Calculated properties

crystal, space group, theory, result
RuSc₂Ca, P4/mmm, DFT-r2SCAN, field gradient Vzz (Ca) -2.34 ×10²¹ V/m²; field gradient's asymmetry (Ca) 0.00; quadrupole coupling size (Ca) 2.31 MHz; highest NQR line (Ca) 0.494 MHz; field gradient Vzz (Sc) 0.70 ×10²¹ V/m²; field gradient's asymmetry (Sc) 0.00
CuTb₂LiO₂Se₂, P4̄m2, DFT-r2SCAN, field gradient Vzz (Li) -0.006 ×10²¹ V/m²; field gradient's asymmetry (Li) 0.00; quadrupole coupling size (Li) 0.0055 MHz; highest NQR line (Li) 0.0028 MHz; field gradient Vzz (Cu) -0.76 ×10²¹ V/m²; field gradient's asymmetry (Cu) 0.00